Simulation summary

YAlSnO5 (Pbam) | r2SCAN+rVV10 | magnetic moment 0.00 μB/formula unit
VSiO(PO4)2 (P-1) | r2SCAN meta-GGA | magnetic moment 0.00 μB/formula unit